MACE-MPA-0 (machine-learned potential) run on NiSi₂ (space group P3̄m1) finished: cell volume = 38.38 Å³, number of atoms in the cell = 3
HSE06 run on CdPbTe₂ (space group R3m) finished: cell volume (hexagonal axes, Z = 6) = 980.3 Å³
r²SCAN run on Bi₂O₂Se (space group P3̄) finished: cell volume = 314.8 Å³, number of atoms in the cell = 15
MACE-MPA-0+D3(BJ) (machine-learned potential) run on In6Ga2Te3Se5 (space group Pm) finished: cell volume = 487.8 Å³, number of formula units Z = 1, volume per atom = 30.49 Å³